r2SCAN gives a random solid solution of AlxGa1−xP (x = 0.754) in F-43m a mixing energy of 2.1 meV/atom, an interaction parameter of 0.023 eV per shared site, a density of 2.77 g/cm³ and a volume above Vegard's law of 0.0 %.
r²SCAN+rVV10 predicts that Sr3Ir2Sb4 in C2/m has an absorption of a small sphere in water (400 to 700 nm) of 18 μm²/μm³ and an absorption of a small sphere in water (700 to 1350 nm) of 6.1 μm²/μm³.